Compound & Space group & Theory & Result \\
\hline
Cs$_2$Na$_2$SeTe & P4mm & MS-PBEl & unit-cell volume 233.9 Å³; number of formula units Z 1 \\
GeSi9 & R3m & PET-OMAD-S (machine-learned potential) & unit-cell volume (hexagonal axes) 608.0 Å³; number of atoms in the cell 30 \\
Ta$_2$Ru$_3$Ga & P4/mmm & r2SCAN & unit-cell volume 90.00 Å³; number of atoms in the cell 6; volume per atom 15.00 Å³ \\
Ba12Sr4Ca7Mo8O45(BO3) & Cm & HSE06 & unit-cell volume 2317 Å³; number of atoms in the cell 160 \\
MgBr$_2$ & P$\bar{3}$m1 & PBE & unit-cell volume 94.80 Å³; number of formula units Z 1 \\
HfMoN$_2$ & P$\bar{6}$m2 & r2SCAN & unit-cell volume 50.25 Å³; number of formula units Z 1 \\
RhAgCuAl & F-43m & MS2 & unit-cell volume (Z = 4) 222.9 Å³ \\
Pb$_3$BiV$_3$O$_{12}$ & Cc & PBE & unit-cell volume (76 atoms) 1325 Å³; volume per atom 17.43 Å³ \\